crystal  space group  functional  result
MnVSe  F-43m  PBE  V/N 14.2 Å^3/atom
Co3H  P6322  r2SCAN  V/N 8.4 Å^3/atom
VFeIrBe  F-43m  r2SCAN  mass density 11.26 g cm⁻³; cohesion energy 5.47 eV per atom; N(EF) 0.06 per eV per atom
Ti2RuCu  P4mm  PBE  density of states N(E) averaged over approximately EF ± 0.2 eV 0.961 states/eV per atom; mean Fermi speed 2.668 10⁵ m/s
Li3H2F  Cmc21  r2SCAN, harmonic  lowest zone-centre optical mode frequency calculated with r2SCAN (negative if imaginary) 125 cm^-1; ω_max(Γ) (r2SCAN, no LO-TO splitting) 1142 cm^-1; min. cell-doubling phonon freq. (r2SCAN, imaginary as negative) 60 cm^-1; r²SCAN minimum phonon frequency (negative if imaginary, otherwise set to 0) 0 cm^-1; r²SCAN maximum phonon frequency ω_max 1193 cm^-1; centre of gravity of the r²SCAN vibrational density of states 540 cm^-1
GdRhBi  Pnma  PBE  formation energy from the elements -0.72 eV per atom
huanzalaite (MgWO4)  -  r2SCAN  calculated EP at the smallest direct gap 1.16 eV
Ca2PdHg  Fm-3m  PBE  V/N 24.7 Å^3/atom